Computed values

| crystal | space group | method | result |
|---|---|---|---|
| Sc4SnSe3 | Cmmm, #65 | HSE | cell volume V (Z = 2) 343.8 Å³; volume per atom 21.49 Å³ |
| Zr2S3Se | Fmm2 | r²SCAN+D3(BJ) | cell volume V (24 atoms) 448.8 Å³; volume per atom 18.70 Å³ |
| rock-salt bismuth monoselenide | - | GFN1-xTB (tight binding) | cell volume V (8 atoms) 209.3 Å³ |
| scandium niobate | P21, #4 | GGA-PBEsol | cell volume V (Z = 2) 129.3 Å³ |
| Hf3PN | Cmcm | optPBE-vdW | cell volume V 312.5 Å³; number of atoms in the cell 20 |
| Ti2SiWC4 | P3m1, #156 | HSE | cell volume V (Z = 1) 97.49 Å³ |
| NaBiF2Br2 | P4mm, #99 | SevenNet-l3i5 (machine-learned potential) | cell volume V (6 atoms) 118.7 Å³ |
| RbTlFeBr4 | P21, #4 | r²SCAN+U+rVV10 | cell volume V (Z = 2) 469.0 Å³; volume per atom 33.50 Å³ |
| EuIrGa | Pnma, #62 | r²SCAN | cell volume V (12 atoms) 240.4 Å³ |
| NbReTe | F-43m, #216 | r²SCAN | cell volume V 242.4 Å³; number of formula units Z 4 |
| Te4Sb3AsSe2 | Cm, #8 | r²SCAN+D4+SOC | cell volume V (Z = 2) 603.6 Å³; volume per atom 30.18 Å³ |
| strontium bromide | Pnma, #62 | HSE | cell volume V (12 atoms) 428.4 Å³; volume per atom 35.70 Å³ |
| Mg3ZnTe4 | Cm, #8 | MACE-MPA-0 (machine-learned potential) | cell volume V 535.2 Å³; number of formula units Z 2 |
| NiVO4 | C2/m, #12 | HSE | cell volume V (24 atoms) 266.2 Å³ |
| BiSbCl | Cm, #8 | PET-OMAD-S+D3(BJ) (machine-learned potential) | cell volume V (24 atoms) 667.6 Å³; volume per atom 27.82 Å³ |
| NbSn4 | P4/mmm, #123 | r²SCAN | cell volume V (5 atoms) 128.9 Å³ |
| Rb6NaO2I | Fm-3m, #225 | r²SCAN+rVV10 | cell volume V (Z = 4) 1438 Å³; volume per atom 35.94 Å³ |
| Cs2KMoI6 | Fm-3m, #225 | HSE | cell volume V 1883 Å³; number of atoms in the cell 40 |
| Zr4BeB3N2 | R3m, #160 | r²SCAN | cell volume V (hexagonal axes) 341.4 Å³; number of atoms in the cell 30; volume per atom 11.38 Å³ |
| W3MoO12 | Pmm2 | PET-MAD-S 1.6 (machine-learned potential) | cell volume V 223.6 Å³; number of formula units Z 1; volume per atom 13.97 Å³ |
| GaAlSe3 | Cm, #8 | SevenNet-0+D3(BJ) (machine-learned potential) | cell volume V (20 atoms) 443.1 Å³ |
| V2Rh4ZnGa | P4/mmm | GGA-PBE | cell volume V 110.8 Å³; number of atoms in the cell 8 |
| NaNpCO5 | Pmn21, #31 | GGA-PBEsol | cell volume V 229.8 Å³; number of formula units Z 2; volume per atom 14.36 Å³ |
| Pt3Ni | Pmmm, #47 | GGA-PBEsol | cell volume V 56.06 Å³; number of formula units Z 1 |
| Zr4ON3 | Cmmm, #65 | r²SCAN | cell volume V 193.8 Å³; number of formula units Z 2 |
| Ni2GaO4 | Imma | HSE | cell volume V (Z = 4) 274.7 Å³; volume per atom 9.810 Å³ |
| FeNi2Pt6 | P42/mnm, #136 | r²SCAN | cell volume V 252.9 Å³; number of formula units Z 2 |
| SnGeSe4 | P1, #1 | PET-OMat-S+D3(BJ) (machine-learned potential) | cell volume V 567.0 Å³; number of formula units Z 3; volume per atom 31.50 Å³ |
| YCu2Zn3 | P6/mmm, #191 | DFT-LDA | cell volume V 89.00 Å³; number of formula units Z 1 |
| GdFe6Ga6 | Immm, #71 | r²SCAN | cell volume V (Z = 2) 371.8 Å³ |
| SrCaAuSb | F-43m | r²SCAN | cell volume V (Z = 4) 457.1 Å³ |
| NiGeO3 | R-3, #148 | r²SCAN+U | cell volume V (hexagonal axes) 288.9 Å³; number of formula units Z 6 |